monoclinic Nb2Te2Se [C2/m, monoclinic] was studied in r²SCAN, where its volume of the conventional unit cell equals 472.8 Å³ and its number of atoms in the cell equals 20.
tetragonal AlSiGeTaO8 [I-4m2, tetragonal] was studied in LDA, where its volume of the conventional unit cell equals 237.3 Å³ and its number of atoms in the cell equals 24.
Within HSEsol, tetragonal magnesium sulphate [I-4, tetragonal] is found to have a volume of the conventional unit cell (Z = 2) of 209.5 Å³ and a volume per atom of 17.46 Å³.
BaBi3 [Pm-3m] was studied in optB88-vdW, where its volume of the conventional unit cell equals 142.5 Å³, its number of formula units Z equals 1 and its volume per atom equals 35.63 Å³.
Within PBEsol, Ta4Rh [I4/m] is found to have a volume of the conventional unit cell (10 atoms) of 167.7 Å³.
monoclinic Ag2Pd [C2/m, monoclinic] was studied in r2SCAN+rVV10, where its volume of the conventional unit cell equals 193.0 Å³ and its number of formula units Z equals 4.
Within PBEsol, orthorhombic AlGa3P2Sb2 [Amm2, orthorhombic] is found to have a volume of the conventional unit cell of 386.7 Å³ and a number of formula units Z of 2.
Within PBEsol, rhombohedral Hf16Ba15GeO48 [R3m, rhombohedral] is found to have a volume of the conventional unit cell (hexagonal axes, Z = 3) of 3449 Å³.
Y3LuO6 [Cm] was studied in PBEsol, where its volume of the conventional unit cell equals 261.3 Å³, its number of formula units Z equals 2 and its volume per atom equals 13.06 Å³.
Within PET-OMAD-S (machine-learned potential), rhombohedral Ge3Sn3N8 [R3, rhombohedral] is found to have a volume of the conventional unit cell (hexagonal axes) of 549.2 Å³ and a number of formula units Z of 3.
TiO2 [P3221] was studied in PBEsol, where its volume of the conventional unit cell equals 177.3 Å³ and its number of formula units Z equals 3.
ε-dititanium nitride [P42/mnm, tetragonal] was studied in PBEsol, where its volume of the conventional unit cell (Z = 2) equals 72.18 Å³.
tetragonal NiRh2MgC [P4/mmm, tetragonal] was studied in HISS, where its volume of the conventional unit cell (Z = 1) equals 60.06 Å³.
rhombohedral LaAlO3 [R-3c] was studied in vdW-DF-cx, where its volume of the conventional unit cell (hexagonal axes, 30 atoms) equals 328.6 Å³.
orthorhombic GdLaS3 [Pnma, orthorhombic] was studied in r²SCAN, where its volume of the conventional unit cell (Z = 4) equals 476.0 Å³.
Within r²SCAN, monoclinic Cr3Te2S2 [C2/m, monoclinic] is found to have a volume of the conventional unit cell of 301.7 Å³ and a number of atoms in the cell of 14.
orthorhombic GaPdLa [Imm2, orthorhombic] was studied in r²SCAN, where its volume of the conventional unit cell (Z = 4) equals 263.7 Å³ and its volume per atom equals 21.98 Å³.
Within MEAM (force field), FePd [R-3m] is found to have a volume of the conventional unit cell (hexagonal axes) of 82.11 Å³ and a number of atoms in the cell of 6.
C13H6F4O4S [P212121] was studied in rVV10, where its volume of the conventional unit cell (112 atoms) equals 1188 Å³ and its volume per atom equals 10.61 Å³.
Within SevenNet-l3i5 (machine-learned potential), tetragonal GaMnGe [P4/nmm, tetragonal] is found to have a volume of the conventional unit cell (Z = 2) of 91.72 Å³.
Within r²SCAN, trigonal Ti9Hf6KRbC12O6 [P312, trigonal] is found to have a volume of the conventional unit cell (35 atoms) of 429.4 Å³ and a volume per atom of 12.27 Å³.
orthorhombic cerium gallate [Pnma, orthorhombic] was studied in r²SCAN, where its volume of the conventional unit cell (20 atoms) equals 233.8 Å³.
Within HSE06, orthorhombic Ga2Al3PAs4 [Imm2, orthorhombic] is found to have a volume of the conventional unit cell of 448.4 Å³, a number of formula units Z of 2 and a volume per atom of 22.42 Å³.
CuZnAl [Pnma] was studied in r²SCAN, where its volume of the conventional unit cell (Z = 4) equals 179.2 Å³.